Simulation summary

Formula & Symmetry & Method & Result & observed \\
\hline
AgLa$_{3}$GeTe$_{7}$ & P6$_{3}$, no. 173 & r²SCAN+rVV10 shifted to the HSE06 gap & ordinary-ray index of refraction at a wavelength of 589 nm 3.80; refractive index n$_{c}$ at 589 nm 3.75 & - \\
Ag2MnCr2S6 & C2/m & r²SCAN shifted to the HSE06 gap & refractive index at 25° from [001] at a wavelength of 589 nm 2.54; refractive index n at 16° from [100] (λ = 589 nm) 3.33; RI at 589 nm (along b) 3.50 & - \\
NpSr$_{3}$Na$_{2}$S$_{6}$ & C2/m, no. 12 & r²SCAN+rVV10 shifted to the HSE06 gap & n(589 nm) at 4° from the b axis 2.19; refractive index at 589 nm nearly parallel to a* 2.20; refractive index at 8° from [001] at a wavelength of 589 nm 2.24 & - \\
Na3Ho2ScTe6 & C2/m & r²SCAN+rVV10 shifted to the HSE06 gap & index of refraction at 589 nm for light polarized perpendicular to the ab-plane 2.77; RI at 589 nm (along b) 3.18; real part of the refractive index for E ∥ a at 589 nm 3.18 & - \\
maricite-type FeNaPO$_{4}$ & - & r²SCAN+U shifted to the HSE06 gap & real part of the refractive index for E ∥ a at 589 nm 1.69; RI at 589 nm (along b) 1.70; refractive index n$_{c}$ at 589 nm 1.69 & refractive index 1.695 (maricite, at 589 nm) \\
NpTlSe$_{2}$F & P2$_{1}$/m, no. 11 & r²SCAN+rVV10 shifted to the HSE06 gap & refractive index n at 8° from [100] (λ = 589 nm) 2.39; refractive index at 589 nm for light polarized nearly perpendicular to the ab plane 2.86; RI at 589 nm (along b) 3.06 & - \\
AgPuS$_{2}$O$_{8}$ & C2/m, no. 12 & r²SCAN shifted to the HSE06 gap & refractive index n at 5° from [100] (λ = 589 nm) 1.66; RI at 589 nm (along b) 1.68; refractive index at 589 nm for light polarized nearly perpendicular to the ab plane 1.70 & - \\
MoMg$_{2}$SrN$_{4}$ & Pmn2$_{1}$, no. 31 & r²SCAN shifted to the HSE06 gap & real part of the refractive index for E ∥ a at 589 nm 2.39; RI at 589 nm (along b) 2.38; refractive index n$_{c}$ at 589 nm 2.39 & - \\